Compound; Symmetry; Case; Theory; Result; measured
hexagonal RbMgAs; P-6m2; -; DFT-r2SCAN; "density 3.17 g/cm³; cohesive energy 2.45 eV/atom"; -
Li3FeMoO5; P1; -; DFT-r2SCAN; "density 4.74 g/cm³; energy above competing phases 15 meV/atom; cohesive energy 5.00 eV/atom"; -
Ta3BeB5; R32; -; DFT-r2SCAN; "density 11.99 g/cm³; cohesive energy 7.24 eV/atom; states at Fermi level 0.20 per eV per atom"; -
Cs2AgF5; P4/mmm; -; DFT-r2SCAN; "density 4.29 g/cm³; cohesive energy 3.26 eV/atom"; -
Ba2Pt; P63/mmc; -; DFT-PBE; "density 7.49 g/cm³; cohesive energy 3.50 eV/atom; states at Fermi level 0.88 per eV per atom"; -
monoclinic K4WO4Te; Pm; -; r2SCAN+rVV10; "density 3.59 g/cm³; cohesive energy 4.60 eV/atom"; -
MgRh6P4; P-6m2; -; DFT-r2SCAN; "density 8.42 g/cm³; energy above competing phases 32 meV/atom; cohesive energy 5.16 eV/atom; states at Fermi level 0.40 per eV per atom"; -
Ce2B3C5; Amm2; -; DFT-r2SCAN; "density 5.72 g/cm³; energy above competing phases 101 meV/atom; cohesive energy 6.79 eV/atom; states at Fermi level 0.41 per eV per atom"; -
tetragonal Nb2Co4GaGe; P4/mmm; -; DFT-r2SCAN; "density 8.97 g/cm³; energy above competing phases 67 meV/atom; cohesive energy 5.11 eV/atom; states at Fermi level 0.20 per eV per atom"; -
hexagonal NiHfS2; P63mc; -; DFT-r2SCAN; "density 7.47 g/cm³; cohesive energy 5.54 eV/atom"; -
monoclinic LiCo2AsO6; C2/m; spin-restricted; r2SCAN+U; density 4.89 g/cm³; -
rhombohedral YGa3S6; R3; -; DFT-r2SCAN; "density 3.61 g/cm³; energy above competing phases 94 meV/atom; cohesive energy 4.16 eV/atom"; -
SbCl3; P63/mmc; -; r2SCAN+D4; "density 2.92 g/cm³; energy above competing phases 184 meV/atom"; SbCl3 (orthorhombic, Pnma): density 3.14 g/cm³ (298 K)
monoclinic ScSi(SH)S3; Cm; -; r2SCAN+rVV10; "density 2.29 g/cm³; cohesive energy 4.44 eV/atom"; -
full-Heusler Fe2HfSi; -; -; DFT-r2SCAN; "density 10.54 g/cm³; cohesive energy 5.41 eV/atom"; -
monoclinic Sr4SiI2Br2; C2/m; -; r2SCAN+rVV10; "density 3.84 g/cm³; cohesive energy 3.66 eV/atom"; -